DFT results

r²SCAN+rVV10 run on BaReCl6 (space group R-3) finished: mh (∥ ab) = 4.3 m0, hole effective mass along [001] = 4.6 m0
r²SCAN+rVV10 run on Ba4P3 (space group Pbam) finished: hole effective mass along [001] = 1.2 m0, mh* (∥ b) = 1.2 m0, a-axis hole mass mh,a = 1.3 m0
r²SCAN+rVV10 run on C₁₀H₁₃N₃O₃ (space group P2₁, no. 4) finished: mh* (24° from a) = 3.1 m0, hole effective mass along [101] = 11 m0, mh* (∥ b) = 22 m0
r²SCAN+U run on ZnNi4O5 (space group Immm) finished: a-axis hole mass mh,a = 0.62 m0, hole effective mass along [001] = 3.5 m0, mh* (∥ b) = 37 m0
r²SCAN+rVV10 run on AgTeAt (space group C2/m) finished: mh* (∥ b) = 0.72 m0, hole effective mass at 19 degrees from the direction perpendicular to the bc plane = 0.81 m0, hole effective mass at 19 degrees from the crystallographic c direction = 2.3 m0
r2SCAN run on AgTeO3 (space group P21/m) finished: hole effective mass mh* at 4° to the [101̄] axis = 2.0 m0, hole effective mass mh* at 18° to the [101] axis = 4.8 m0, mh* (∥ b) = 13 m0
r²SCAN+rVV10 run on CoSCl (space group Pmmn, no. 59) finished: mh* (∥ b) = 0.097 m0, a-axis hole mass mh,a = 4.7 m0, hole effective mass along [001] = 18 m0
r²SCAN+rVV10 run on TiTeSe₄ (space group C2/m, no. 12) finished: hole effective mass at 2 degrees from the crystallographic c direction = 0.092 m0, mh* (∥ b) = 0.22 m0, hole effective mass at 2 degrees from the direction perpendicular to the bc plane = 0.88 m0
r²SCAN+rVV10 run on CsCrP₂Se₂S₅ (space group C2, no. 5) finished: hole effective mass along [101] = 0.81 m0, hole effective mass mh* at 16° to the [101̄] axis = 8.4 m0
r2SCAN run on Ag2SbO4 (space group P4122) finished: mh (∥ ab) = 1.9 m0, hole effective mass along [001] = 18 m0
r2SCAN run on YTiTaO₆ (yttrium titanium tantalum oxide) (space group P3̄1c, no. 163) finished: mh (∥ ab) = 4.2 m0, hole effective mass along [001] = 1.6 m0
r2SCAN run on potassium neptunium oxide (KNp₃O₉) (space group Pm, no. 6) finished: mh* (∥ b) = 1.4 m0, hole effective mass mh* at 5° to the [101] axis = 39 m0
r²SCAN+rVV10 run on gadolinium indium telluride (GdInTe₂) (space group R3̄m, no. 166) finished: mh (∥ ab) = 0.29 m0, hole effective mass along [001] = 0.18 m0
r2SCAN run on SrGeRuO₅ (space group C2/c, no. 15) finished: hole effective mass at 5 degrees from the direction perpendicular to the bc plane = 3.1 m0, mh* (∥ b) = 4.6 m0, hole effective mass at 5 degrees from the crystallographic c direction = 19 m0
r²SCAN+rVV10 run on C₁₆H₁₀N₄O₈Zn₂ (space group P2₁/c, no. 14) finished: hole effective mass along [001] = 1.8 m0, mh* (∥ b) = 4.1 m0
r2SCAN run on RbCaH2F (space group P4/mmm) finished: mh (∥ ab) = 1.1 m0, hole effective mass along [001] = 2.1 m0
r²SCAN+rVV10 run on CeTe₂Br₂ (space group C2/m, no. 12) finished: hole effective mass mh* at 3° to the [101] axis = 2.4 m0, hole effective mass mh* at 3° to the [101̄] axis = 6.8 m0, mh* (∥ b) = 11 m0
r2SCAN run on cesium copper mercury fluoride (Cs₂CuHgF₆) (space group I4/mmm, no. 139) finished: mh (∥ ab) = 4.8 m0, hole effective mass along [001] = 3.1 m0
r²SCAN+rVV10 run on AgMoBrCl6 (space group P1) finished: effective hole mass along a direction tilted 15° from the normal to the a–b plane = 1.4 m0, mh* (20° from a) = 3.5 m0, hole effective mass mh* at 20° to the [11̄0] axis = 5.3 m0
r²SCAN+rVV10 run on C₁₄H₁₂CuN₂O₈S₂ (space group P1̄, no. 2) finished: hole effective mass mh* at 20° to the [111̄] axis = 6.1 m0, hole effective mass mh* at 31° to the [11̄1] axis = 13 m0, hole effective mass mh* at 13° to the [111] axis = 48 m0
r2SCAN run on LuSc₃(BO₃)₄ (space group P1̄, no. 2) finished: hole effective mass mh* at 8° to the [011] axis = 1.7 m0, hole effective mass at 8 degrees from the direction perpendicular to the bc plane = 2.3 m0, hole effective mass mh* at 13° to the [011̄] axis = 3.5 m0
r²SCAN+rVV10 run on CaHI₂ (space group C2/m, no. 12) finished: hole effective mass at 5 degrees from the direction perpendicular to the bc plane = 1.3 m0, mh* (∥ b) = 2.4 m0, hole effective mass at 5 degrees from the crystallographic c direction = 2.5 m0
r²SCAN+rVV10 run on Ba2ZnSbAs (space group P21/m) finished: mh* (∥ b) = 0.11 m0, hole effective mass at 8 degrees from the crystallographic c direction = 0.54 m0, hole effective mass at 8 degrees from the direction perpendicular to the bc plane = 1.6 m0
r²SCAN+rVV10 run on C₁₄H₁₈Br₂N₂ (space group P1, no. 1) finished: hole effective mass mh* at 7° to the [110] axis = 7.8 m0, mh* (19° from a) = 30 m0